Calculated properties

| formula | symmetry | case | theory | remark | result |
|---|---|---|---|---|---|
| ErZrMn4Si4 | P4/mmm | - | r²SCAN | - | density 6.57 g/cm³; energy above competing phases 5 meV/atom; states at Fermi level 0.33 per eV per atom |
| Sr2BiInO6 | #14 | temp. 600 K | r²SCAN | - | median free path (heat carriers) 15 nm; median speed (heat carriers) 2.8 km/s; median lifetime (heat carriers) 4.8 ps |
| SnSe3 | P21/m | - | r²SCAN with spin–orbit coupling | The undoped crystal's own electrons and holes change the coefficient by 10 μV/K or more up to 10²⁰ per cm³ at 300 K, up to 10²⁰ at 600 K and up to 10²¹ at 900 K, and the second set's often at heavier doping and lower temperature too. Those values hang on the overlap, and on giving electrons and holes the same relaxation time. r2SCAN can close a real gap. HSE06 gives these bands no gap | undoped conductivity over relaxation time (300 K) 41 ×10¹⁸ per Ω m s; undoped conductivity over relaxation time (600 K) 45 ×10¹⁸ per Ω m s; undoped conductivity over relaxation time (900 K) 52 ×10¹⁸ per Ω m s |
| MgZnO2 | R-3m | electrons | HSE06 with spin–orbit coupling | - | highest power factor over relaxation time (300 K) 2.3 ×10¹⁰ W/(m K² s); highest power factor over relaxation time (600 K) 6.3 ×10¹⁰ W/(m K² s); highest power factor over relaxation time (900 K) 11 ×10¹⁰ W/(m K² s) |
| Ga4GeSb2Se | #121 | - | r²SCAN+rVV10 | - | rms displacement along one axis at 0 K (Ga) 0.046 Å; rms displacement along one axis at 0 K (Ge) 0.043 Å; rms displacement along one axis at 0 K (Sb) 0.038 Å; rms displacement along one axis at 0 K (Se) 0.042 Å |
| Tl2YNpCl8 | #10 | - | r²SCAN+rVV10 shifted to the HSE06 gap | - | onset of direct absorption at 1 per μm 3.69 eV; computed onset above band gap 0.35 eV; onset of direct absorption at 10 per μm 6.08 eV; direct absorption at 589 nm 0.00 per μm; efficiency of an ideal solar cell 0.5 μm thick by direct absorption 0.7 % |
| 2H-MoS2 | - | molybdenum vacancy (VMo) | r²SCAN+rVV10 with HSE06 band edges | - | transition level above valence band (-2/-3) 1.45 eV; transition level below conduction band (-2/-3) 0.02 eV |
| NaAgBr4 | #14 | - | r²SCAN+rVV10 | - | nearest neighbours (Ag–Br) 2.47 Å; nearest neighbours (Na–Br) 2.89 Å |
| Al3O3N | #166 | aluminum vacancy (VAl), position 3a, x/a = 0, y/b = 0, z/c = 0 | r²SCAN with HSE06 band edges | further charges may be stable | zero phonon line (electron capture at charge -2) 3.49 eV; relaxation energy (electron capture at charge -2) 1.31 eV; mean phonon energy (electron capture at charge -2) 79 meV; lower bound on the Huang Rhys factor (electron capture at charge -2) 16.7; classical barrier to nonradiative capture (electron capture at charge -2) 0.90 eV; emission peak if radiative (electron capture at charge -2) 2.18 eV |
| MgSc3Co2 | #123 | - | HSE | - | net magnetic moment 0.19 μB per atom |
| Rb2CaMgF6 | Fm-3m | at 3 GPa | HSE | - | lowest optical phonon at the zone centre (negative if imaginary) 79.27 cm⁻¹ |
| Sr7Ru6O21 | #146 | (10-11) surface plane, top layer O, then O (out of SrO2), RuO, SrO (out of SrO2) and RuO | r²SCAN | - | mean surface energy 1.28 J/m²; mean tensile surface stress averaged over directions 0.9 N/m |